First-principles data

| formula | symmetry | functional | lowest optical-branch frequency at the BZ center (negative for an imaginary mode) [1/cm] |
|---|---|---|---|
| NiCu4 | I4/m | PET-OMat-S (machine-learned potential) | 162.3 |